Computed values

We ran hybrid DFT (HSE06) on δ-uranic oxide and found that its formation energy is -3.23 eV per atom. In the lab, UO3 (Pm-3m) shows a formation enthalpy of -291.5 kcal/mol, or -3.16 eV/atom (δ, cubic, 298 K). We ran revPBE on rock-salt praseodymium monoarsenide and found that its formation energy is -1.47 eV per atom. In the lab, it shows a formation enthalpy of -73.4 kcal/mol (NaCl structure). When Ag3Au in #194 is calculated with hybrid DFT (HSE06), the formation energy is -0.04 eV per atom. We ran DFT-PBEsol on Ba3Sr3P3I2Cl in #8 and found that its formation energy is -1.58 eV per atom.